[r²SCAN+rVV10] PH4I [No. 129]: formation enthalpy = -0.14 eV/atom [experimental value: formation enthalpy = -70 kJ/mol (298 K, relative to white phosphorus)]